First-principles data

Within DFT (r2SCAN), Sc6Ru5Sn (space group Immm) is found to have a ρλ product along the least favorable axis of 33.9 ×10⁻¹⁶ Ω m². CrAl2 (space group Pnma, #62) (ferromagnetic) was studied in DFT (LDA), where its magnetization M equals 0.5 μB per atom.